First-principles data

| crystal | space group | method | result |
|---|---|---|---|
| LaZr3N4 | P6_3/mmc | r2SCAN | Bader volume averaged over La sites 18.7 Å³; Bader volume averaged over Zr sites 11.5 Å³; Bader volume averaged over N sites 13.2 Å³ |
| Ti8MoGa2 | Immm | r2SCAN | Bader volume averaged over Ti sites 13.6 Å³; Bader volume averaged over Mo sites 27.0 Å³; Bader volume averaged over Ga sites 24.6 Å³ |